compound	space group	system	theory	remark	result
Zr2Ba3O7	I4/mmm	aluminum on the zirconium site	r²SCAN with HSE06 band edges	further charges may be stable	zero-phonon line for electron capture in charge state 0 3.52 eV; structural relaxation energy after a defect of charge 0 captures an electron 1.12 eV; mean phonon energy Eph for capture of an electron by the 0 charge state 52 meV; lower-bound Huang-Rhys factor for capture of an electron by the defect with charge 0 21.5; classical barrier height Eb for radiationless electron capture at defect charge 0 1.29 eV; emission peak energy for radiative electron capture in charge state 0 2.40 eV
rhombohedral BiI3	R-3	Bi vacancy	r²SCAN+rVV10 with HSE06 band edges	-	zero-phonon line for electron capture in charge state -1 1.60 eV; structural relaxation energy after a defect of charge -1 captures an electron 1.46 eV; mean phonon energy Eph for capture of an electron by the -1 charge state 11 meV; lower-bound Huang-Rhys factor for capture of an electron by the defect with charge -1 137.8; classical barrier height Eb for radiationless electron capture at defect charge -1 0.00 eV